First-principles data

* CdMg2P2 (space group No. 156): r²SCAN formation energy from the elements -0.6 eV atom⁻¹